DFT results

Q: What does rev-vdW-DF2 give for Mo3Se2Br (space group P2_1/m)?
A: The unit-cell volume is 283.9 Å³ and the number of formula units Z is 2.

Task: estimate the vdW-DF3-opt1 result for NaHg2GaO4 (space group I-42m).
Answer: cell volume V 242.4 Å³ and number of atoms in the cell 16

Task: estimate the DFT-PBEsol result for Ga6InAlN8 (space group P-42m).
Answer: volume of the conventional unit cell 187.3 Å³ and number of formula units Z 1

Task: estimate the hybrid DFT (HSE06) result for K4Ag2Au2Se3S (space group Imm2).
Answer: conventional cell volume 655.3 Å³ and number of formula units Z 2

Task: estimate the DFT-PBEsol result for Co4NiVS8 (space group R3m).
Answer: cell volume V (hexagonal axes, Z = 3) 595.8 Å³

Task: estimate the DFT-PBEsol result for CaMn2NP (space group Cmcm).
Answer: unit-cell volume (Z = 4) 247.0 Å³

Q: What does DFT-PBE give for weberite-type Y3TaO7 (space group C222_1)?
A: The cell volume V (44 atoms) is 595.3 Å³.

Q: What does DFT (r2SCAN) give for Ca2Zr3N4 (space group R-3m)?
A: The unit-cell volume (hexagonal axes) is 400.4 Å³ and the number of formula units Z is 3.